Simulation summary

With r2SCANh, we obtain for FeB-type MnB in Pnma a Mn spin moment of 2.43 μ_B.

Calculations on fluorine substituting for oxygen in BaBi₂O₄ in C2/m (4i site, fractional coordinates 0.34, 0, 0.58, growth regime where this defect forms most readily) with r2SCAN+rVV10 with HSE06 band edges yield a formation energy at the VBM for charge state +1 of -1.90 eV, a formation energy at the VBM for charge state 0 of 1.54 eV and a formation energy at the VBM for charge state -1 of 4.62 eV.

Calculations on Tl₂SrNpF₈ in Pmmm with r2SCAN+U yield a nearest-neighbour bond length d(Np–F) of 2.22 Å, a nearest-neighbour bond length d(Sr–F) of 2.48 Å and a nearest-neighbour bond length d(Tl–F) of 2.67 Å.

Calculations on RhNiAl₂ in Pmma with GGA-PBEsol yield a cell volume per atom of 12.5 A^3/atom.

With r²SCAN, we obtain for Zr₃Mo₄ in I4/mmm a partial DOS of Zr 4d states at EF per eV and Zr atom of 0.92 and a partial DOS of Mo 4d states at EF per eV and Mo atom of 0.56.

With r²SCAN, we obtain for LaNiSb in P-6m2 a bare intraband plasma frequency ħω_p of 2.36 eV, a smallest principal Drude plasma energy ħω_p of 2.03 eV, a position of the lowest plasmon resonance of 12.59 eV, a solar-weighted absorptance of an optically thick sample of 55 %, a daylight transmittance of a 10 nm film of 37 % and a spectral width of the hyperbolic regime of 0.00 eV.

In the lab, BaI2 (Pnma) shows a formation enthalpy of -610 kJ/mol, or -2.11 eV/atom (orthorhombic). With revTPSS, we obtain for orthorhombic barium iodide in Pnma an enthalpy of formation of -1.92 eV atom⁻¹.

With HSE, we obtain for sulfur substituting for oxygen next to lithium substituting for gallium in beta-gallium oxide in C2/m a metastable (-1/0) level relative to the valence band maximum of 2.55 eV, a metastable (-1/0) level's depth below the conduction band minimum of 1.63 eV, a metastable (-2/-1) level relative to the valence band maximum of 2.53 eV and a metastable (-2/-1) level's depth below the conduction band minimum of 1.66 eV.